Computed values

| formula | symmetry | case | functional | remark | result |
|---|---|---|---|---|---|
| Ga2AuSc5 | I4/mcm | - | r2SCAN | - | Ga 4p orbital occupancy per atom 2.8; centre of gravity of the occupied Ga 4p states with respect to the Fermi energy -2.05 eV |
| ZrSiO4 | I41/amd | - | r2SCAN+rVV10 | - | elongation of the equilibrium crystal shape 1.39; flatness of the equilibrium crystal habit 1; area fraction of the dominant facet family in the Wulff shape 51 %; mean surface energy of the equilibrium morphology 1.55 J m-2; formation energy ΔE_f for a 5 nm crystallite -3.340 eV per atom; sphericity of the equilibrium crystal shape 0.90 |
| ZrPa2CoS5 | Cmc2_1 | - | r2SCAN | - | calculated VBM–CBM gap 0.00 eV |
| LaV0.75As0.25O4 | P2_1/c | statistically disordered mixed crystal | r2SCAN | - | mixing energy -0.1 meV atom⁻¹; regular solution parameter Ω -0.002 eV per shared site; calculated density 5.17 g/cm^3; departure of the cell volume from Vegard's law (positive if larger) 0.0 % |
| monoclinic HfO2 | P21/c | N on O's site next to interstitial Cu | r2SCAN | the host may rearrange around N_O–Cu_i(-2) | metastable (-1/-2) double acceptor level above the valence band 4.07 eV |
| Os4Sr7O19 | C2/m | at 300 K | r2SCAN | - | lattice thermal conductivity κ_L in the a direction 1.4 W/(m K); LTC along the b-axis 2.2 W/(m K); κ_L,c 1.8 W/(m K) |
| β-AlAgO2(110) surface | - | AlO-terminated, with O beneath and, on the other side, Ag-terminated, with Ag and O beneath | r2SCAN | - | average surface formation energy 1.14 J m-2; occupied surface-state energy referenced to the valence band top 0.52 eV; half the trace of the mean surface stress tensor (tensile positive) -0.6 N/m |
| Ga2PtRh3 | P-3m1 | on the lattice of Rh3NiGa2 | PBEsol | - | density of states within about 0.2 eV of the Fermi energy 0.488 states/eV per atom |
| Ga2Mn2Si | P-3m1 | - | CHGNet 0.3.0 (machine-learned potential) | - | cell volume per atom 14.4 Å3/atom |
| Be2Na2F7 | C2/m | - | r2SCAN | - | mean Bader charge on sodium atoms 0.92 e; mean Bader charge on beryllium atoms 1.78 e; mean Bader charge on fluorine atoms -0.77 e |
| Cu3PtO6 | P1 | - | r2SCAN+U | - | mean Bader atomic volume of copper 8.4 Å3; mean Bader atomic volume of platinum 11.9 Å3; mean Bader atomic volume of oxygen 10.7 Å3 |
| Ga8Au | I4/mmm | - | r2SCAN | - | reflectivity for light of wavelength 450 nm 90 %; reflectivity for light of wavelength 550 nm 90 %; reflectivity for light of wavelength 633 nm 89 %; reflectivity for light of wavelength 650 nm 89 % |